Computed values

Mg2HgZn3Te6 (#156); MACE-MPA-0 (machine-learned potential); volume of the unit cell: 390.3 Å³; number of atoms in the cell: 12
BaSrPb4Te6 (#12); PBEsol; volume of the unit cell (24 atoms): 848.7 Å³; volume per atom: 35.36 Å³
Ca4SnTe5 (#139); r2SCAN; volume of the unit cell (Z = 2): 652.5 Å³; volume per atom: 32.62 Å³
Cs2Pb2Br5I (#65); PET-OMat-S (machine-learned potential); volume of the unit cell (20 atoms): 898.6 Å³; volume per atom: 44.93 Å³